Simulation summary

[r²SCAN] BaNiAuP in P4/nmm, no. 129: plasma frequency = 4.50 eV, rms Fermi velocity = 5.28 ×10⁵ m/s, resistivity times mean free path = 14.4 ×10⁻¹⁶ Ω m², lowest plasma frequency = 1.55 eV, highest plasma frequency = 5.40 eV, resistivity times mean free path along best axis = 10.3 ×10⁻¹⁶ Ω m²